Q: What does r2SCAN with HSE06 band edges give for an In atom occupying a Sn lattice site in tetragonal PtRuSn2Ta2 [I-42d]?
A: The acceptor ionization energy (0/−) is 0.02 eV and the (0/−) charge transition level below the CBM is 1.43 eV.

Task: estimate the r²SCAN result for tetragonal MgRh2Sr2 [P4/mbm].
Answer: color coordinate L* 76, a* (CIELAB colour) 3, CIELAB b* -1 and chroma (C*ab) 3

Task: estimate the r²SCAN result for tetragonal niobium trifluoride [I4/m].
Answer: theoretical density 3.78 g/cm3 and cohesive energy per atom 5.30 eV per atom
Measurements on NbF3 (Pm-3m) find a density of 4.02 g/cm³.

Task: estimate the LDA result for trigonal Cd3Mn3Se4Te2 [P3m1] (remark: not the ground state).
Answer: total magnetic moment per atom 1.2 μB/atom